According to PBEsol+DMFT, Gd3TiO [#115] has a Sommerfeld parameter γ of 12.830 mJ/(mol K²).
At the DFT-r2SCAN level, Tl2BeF4 (thallium fluoroberyllate) [#62] shows a phonon contribution to the entropy (T = 50 K) of 65.1 J/(mol K), a phonon contribution to the entropy (T = 100 K) of 126.7 J/(mol K), a phonon contribution to the entropy (T = 200 K) of 207.2 J/(mol K), a phonon contribution to the entropy (T = 298 K) of 262.5 J/(mol K), a phonon contribution to the entropy (T = 600 K) of 371.7 J/(mol K) and a phonon contribution to the entropy (T = 1000 K) of 457.8 J/(mol K).
According to r2SCAN+rVV10, amorphous Si0.24C0.52O0.05H0.19 (density 2.405 g/cm³) (remark: a learned potential made the glass) has a vibrational entropy at room temperature of 0.980 k_B per atom and a zero-point vibrational energy (ZPVE) of 157 meV per atom.
At the a learned potential, harmonic, at constant volume, on a structure that the potential relaxed and DFT didn't level, Nb2GeSi2As [#99] shows a constant-volume heat capacity C_V at 298 K (MLIP, harmonic approximation) of 132.0 J/(mol K).